compound, space group, functional, remark, result
BiCdBaF, "P4/nmm, No. 129", PBE, -, unit cell volume 221.2 Å³; number of formula units Z 2
CuNi₄Sc, "F4̄3m, No. 216", PBEsol, -, unit cell volume (24 atoms) 290.0 Å³
RuMoTi₂, "Fm3̄m, No. 225", HSE06, -, unit cell volume 236.4 Å³; number of atoms in the cell 16; volume per atom 14.78 Å³
RuTiSi, "P6̄2m, No. 189", PBEsol, -, unit cell volume (9 atoms) 125.7 Å³; volume per atom 13.97 Å³
YPbF₅, "P2₁/m, No. 11", r²SCAN+rVV10, -, unit cell volume (Z = 2) 187.7 Å³; volume per atom 13.41 Å³
AlPa₂C₂, "Pnma, No. 62", r2SCAN, -, unit cell volume (20 atoms) 327.2 Å³
monoclinic CsHSO₄, -, PET-OMAD-S (machine-learned potential), -, unit cell volume 457.6 Å³; number of formula units Z 4
Ga₂La₃Ge₄, "C2/m, No. 12", PET-MAD-S 1.6 (machine-learned potential), -, unit cell volume 428.1 Å³; number of formula units Z 2
SC16 GaAs, Pa-3, PBE, -, unit cell volume 353.2 Å³; number of atoms in the cell 16
InSc₄MgC₂, "P6̄m2, No. 187", PBEsol, -, unit cell volume (Z = 1) 148.5 Å³
Al₂S₃, "I4₁md, No. 109", r2SCAN, -, unit cell volume (Z = 4) 481.0 Å³
Ag₂BaSi, "R3m, No. 160", MACE-MPA-0 (machine-learned potential), -, "unit cell volume (hexagonal axes, Z = 3) 317.8 Å³; volume per atom 26.48 Å³"
AlGa₃P₃Sb, "Amm2, No. 38", WC, -, unit cell volume 358.6 Å³; number of formula units Z 2
In2BiS, R-3m, OFR2, doubtful: it relaxed to a cell whose proportions differ from the given one's by over 8%, "unit cell volume (hexagonal axes, Z = 3) 309.8 Å³"
AlIrLu, "P6̄2m, No. 189", PET-OMat-S (machine-learned potential), -, unit cell volume 166.2 Å³; number of formula units Z 3
simple cubic Sn, -, vdW-DF-cx, -, unit cell volume (1 atom) 28.89 Å³; volume per atom 28.89 Å³
GaCrSr₃O₆, "R3̄c, No. 167", PBE+U, -, "unit cell volume (hexagonal axes, Z = 6) 897.6 Å³"
Ru₈Nb₂TaTi, "R3m, No. 160", r2SCAN, -, unit cell volume (hexagonal axes) 552.2 Å³; number of atoms in the cell 36
beta-cristobalite SiO2, I-42d, HSE06, -, unit cell volume 186.0 Å³; number of atoms in the cell 12; volume per atom 15.50 Å³
V₂O₅, "P2₁2₁2₁, No. 19", r²SCAN+U, -, unit cell volume (28 atoms) 407.4 Å³; volume per atom 14.55 Å³
Zn₂AgRu, "Fm3̄m, No. 225", PBEsol, -, unit cell volume (Z = 4) 222.4 Å³; volume per atom 13.90 Å³
VHf₆Sb₂, "P6̄2m, No. 189", r2SCAN, -, unit cell volume 189.8 Å³; number of formula units Z 1
rocksaline MoMgN₂, -, HSEsol, -, unit cell volume (8 atoms) 74.80 Å³
Cd2OSe, Pnma, r2SCAN, -, unit cell volume 325.3 Å³; number of atoms in the cell 16
GaTlSeTe, "R3m, No. 160", PBEsol+D3, -, "unit cell volume (hexagonal axes, Z = 3) 344.2 Å³"
Au₂Co₈TiSc, "P4̄m2, No. 115", r2SCAN, doubtful, unit cell volume (Z = 1) 156.2 Å³
γ-CuI, F-43m, PBEsol, -, unit cell volume 213.2 Å³; number of formula units Z 4; volume per atom 26.65 Å³
NbTaN₂, "P6̄m2, No. 187", PET-OMAD-S (machine-learned potential), -, unit cell volume 42.62 Å³; number of formula units Z 1
sinoite (Si₂N₂O), -, PET-MAD-S 1.6 (machine-learned potential), -, unit cell volume 238.0 Å³; number of formula units Z 4
w-BAs, -, r2SCAN, -, unit cell volume (Z = 2) 54.68 Å³; volume per atom 13.67 Å³
InGa₂N₃, "I4̄m2, No. 119", PBEsol, -, unit cell volume 151.9 Å³; number of atoms in the cell 12
HCdOF, "P6₃mc, No. 186", PBEsol, -, unit cell volume 93.09 Å³; number of formula units Z 2